Calculated properties

At the r2SCAN level, RuZr₂Si₂ (space group C2/m) shows a theoretical E_gap of 0.00 eV.